First-principles data

## Ag2Bi2SeS3 (R-3m)
HSE06 results
theoretical E_g^dir: 2.06 eV